tellurium dioxide (TeO<sub>2</sub>) (Fdd2) was studied in r2SCAN+rVV10, where its dn_avg/dP equals 19.30 10⁻³ per GPa, its max. AOFM for longitudinal acoustic waves equals 27.6 10⁻¹⁵ s³/kg and its highest value of the Brillouin figure n⁷p²/(ρv) equals 360.8 10⁻⁹ m² s/kg.
Within an independent-particle absorption spectrum (r2SCAN+rVV10, shifted to HSE06's gap), SiBr<sub>2</sub>Cl<sub>4</sub> (C2) is found to have a double refraction for 589 nm light of 0.575 and a theoretical energy of the absorption threshold above the fundamental gap of 0.00 eV.
Within r2SCAN meta-GGA, Ti<sub>2</sub>O<sub>3</sub>F (P4/mmm) is found to have a mean atomic volume of 11 A^3/atom.
Ba<sub>3</sub>WN<sub>4</sub> (Pbca) was studied in r2SCAN meta-GGA, where its net magnetic moment μ equals 0.0 Bohr magnetons per atom.
Within GFN1-xTB (tight binding), Sn7Si5 (P3m1) (-3% biaxial strain in the (0001) plane) is found to have an energy relative to the unstrained structure of 12.29 meV per atom and a mean in-plane normal stress in the tension-positive convention of -2.202 GPa.
YPd<sub>2</sub>Be<sub>5</sub> (C2/m) was studied in r2SCAN meta-GGA, where its net magnetic moment μ equals 0.0 Bohr magnetons per atom.
Within r2SCAN meta-GGA, Ra<sub>2</sub>ScSbO<sub>6</sub> (Fm-3m) is found to have a ΔE<sub>f</sub> of -2.9 eV atom⁻¹.
Ac<sub>2</sub>Cu (P-3m1) was studied in r2SCAN meta-GGA, where its mass density equals 7.95 g/cc and its cohesive energy equals 3.72 eV atom⁻¹.
Ba2Se2S (I41md) was studied in r2SCAN+rVV10, where its ΔE<sub>f</sub> equals -1.9 eV atom⁻¹.
Within TASK, cubic strontium chloride ((110) biaxial strain, ε = +1%) is found to have a theoretical smallest direct gap of 7.790 eV. Measurements on unstrained SrCl2 (Fm-3m) find a band gap of 7.5 eV.
Within r2SCAN meta-GGA, K<sub>2</sub>NiH<sub>6</sub> (Fm-3m) is found to have a mass density of 1.91 g/cc, an energy relative to competing phases of -57 meV per atom and a cohesive energy of 2.54 eV atom⁻¹.
Within r2SCAN meta-GGA, Zr<sub>2</sub>Pt<sub>2</sub>InSb (P-4m2) is found to have a mass density of 10.34 g/cc and a cohesive energy of 5.72 eV atom⁻¹.
antimony telluroiodide (SbTeI) (P3m1) was studied in the Wannier-Mott model (on r2SCAN's masses and permittivity), where its exciton Bohr radius (Wannier-Mott model) equals 17.6 Å and its exciton binding energy in the hydrogenic Wannier model equals 0.033 eV.
Within rev-vdW-DF2, InTeI (P2<sub>1</sub>/c) is found to have a ΔE<sub>f</sub> of -0.4 eV atom⁻¹.
Within PET-MAD-S 1.6 (machine-learned potential), LiAlGeO<sub>4</sub> (I-4) (remark: without LO-TO splitting) is found to have a highest-frequency Γ mode without LO–TO splitting of 836 cm-1.
ordered AlP<sub>0.4</sub>As<sub>0.6</sub> (R3m) ((0001) biaxial strain, ε = +0.5%) was studied in DFT (PBE), where its theoretical smallest direct gap equals 1.982 eV.
Within HSE06 hybrid DFT, Ba<sub>2</sub>LaSbO<sub>6</sub> (R-3) is found to have a theoretical band gap of 5.8 eV.
ZnSO<sub>2</sub> (P-1) was studied in PET-MAD, where its thermal pressure coefficient at 300 K from a machine-learning potential equals 0.74 MPa/K.
Within r2SCAN meta-GGA, Ti<sub>3</sub>Se<sub>2</sub>S<sub>2</sub>Br<sub>4</sub> (P2/m) is found to have a mass density of 4.00 g/cc, an energy relative to competing phases of 31 meV per atom and a cohesive energy of 4.12 eV atom⁻¹.
cesium antimony chloride (Cs<sub>3</sub>Sb<sub>2</sub>Cl<sub>9</sub>) (R3m) was studied in r2SCAN+rVV10, where its net magnetic moment μ equals 0.0 Bohr magnetons per atom.
K<sub>2</sub>BeP<sub>2</sub> (Pnma) was studied in r2SCAN+rVV10, where its net magnetic moment μ equals 0.0 Bohr magnetons per atom.
Within self-consistent phonons (a learned potential corrected by r2SCAN, on DFT's structure as the potential relaxed it when warm), ZnAl<sub>2</sub>SnAs<sub>4</sub> (I-4) (temperature: 300) is found to have a static frequency of the softest supercell mode at 300 K from SCPH with an r2SCAN-corrected MLIP of 43 cm-1, a static frequency of the softest cell-doubling mode at 300 K (SCPH, r2SCAN-corrected potential) of 57 cm-1, a static ω(Γ) of the lowest optical branch at T = 300 K (SCPH, ML potential corrected to r2SCAN) of 77 cm-1, a SCPH static frequency of the lowest Γ-point optical mode (if polar) at 300 K with an r2SCAN-corrected MLIP of 77 cm-1, a σ^A (300 K, SCPH, r²SCAN-corrected ML potential) of 0.18 and a volume at 300 K from SCPH with an r2SCAN-corrected machine-learned potential of 24.18 A^3/atom.
Within r2SCAN+rVV10, ZrCuSiP (P4/nmm) is found to have a mass density of 5.88 g/cc, an energy relative to competing phases of 8 meV per atom, a cohesive energy of 5.43 eV atom⁻¹ and a total density of states (TDOS) at E<sub>F</sub> of 0.14 per eV per atom.
MgNb2N4 (I41md) was studied in r2SCAN meta-GGA, where its mass density equals 5.10 g/cc and its cohesive energy equals 5.94 eV atom⁻¹.
Within r2SCAN+rVV10, HgThSe<sub>2</sub> (R-3m) is found to have a modulus of rigidity of 11 GPa and a modulus of elasticity of 28 GPa.
Within DFT (PBE), the (110) surface of LiIrGa2 (Fm-3m) is found to have a work function Φ of 4.3 eV.
Within r2SCAN meta-GGA, PtCu<sub>2</sub> (P-3m1) is found to have a mean density of states in a window of roughly ±0.2 eV centred on E<sub>F</sub> of 0.336 states/eV per atom, a Fermi velocity averaged over the Fermi surface of 8.805 10⁵ m/s, a Drude ħω_p (rms average over x, y and z) of 7.379 eV, a ħω_p,ab of 7.850 eV, an unscreened plasma frequency along c of 6.333 eV and a (ρλ)_avg over directions of 8.142 10⁻¹⁶ Ω m².
Within band-to-band tunnelling in the simulated diode, from HSE06-matched PBE bands, Al<sub>3</sub>GaAs<sub>4</sub> with a thickness of 0.6 µm and a doping concentration of 1 × 10¹⁵ cm⁻³ (remark: an upper limit) is found to have a log₁₀ of the tunnelling current density J<sub>t</sub> at the breakdown voltage of -20 A/cm².
bismuth oxysulfide (Bi<sub>2</sub>O<sub>2</sub>S) (P-3m1) was studied in DFT (PBEsol) (remark: without LO-TO splitting), where its highest-frequency Γ mode without LO–TO splitting equals 376 cm-1.
Within r2SCAN+rVV10, Cs<sub>4</sub>CrSiP<sub>4</sub> (P2/m) is found to have a mass density of 3.78 g/cc, an energy relative to competing phases of 31 meV per atom and a cohesive energy of 3.15 eV atom⁻¹.
LiBeBO<sub>3</sub> (C222<sub>1</sub>) was studied in HSE06 hybrid DFT, where its theoretical band gap equals 8.7 eV.
Within HSE06 hybrid DFT, cubic rubidium hexafluorogermanate (lattice parameters set to Rb<sub>2</sub>PdF<sub>6</sub> values) is found to have a theoretical smallest direct gap of 8.691 eV.